Computed values

When Sc2MgTiB4N2 (space group R-3m, #166) is calculated with PBEsol, the resistivity at 300 K of a square wire 8 nm wide is 25.7 μΩ cm.